First-principles data

Formula & Symmetry & System & Functional & Result & measured \\
\hline
HIClO & P-1 & - & r2SCAN+D4 & theoretical least direct gap 1.91 eV & - \\
Au$_{2}$BiI & P3m1 & - & r²SCAN & energy of formation 0.03 eV per atom & - \\
K$_{3}$Pb$_{2}$Tl$_{3}$ & R-3m & - & r2SCAN+rVV10 & volume 35.1 Å³ per atom & - \\
zinc-blende AlP & - & +1% uniaxial strain along [111] & PBEsol & lattice constant a 5.487 Å; density 2.331 g/cm³; mean distance to the nearest neighbour 2.373 Å; shortest distance from Al to its first shell of neighbours 2.373 Å; longest distance from Al to its first shell of neighbours 2.383 Å; mean transverse strain -0.218 % & unstrained AlP (zincblende, F-43m): a = 5.45 Å (298 K), density 2.401 g/cm³ \\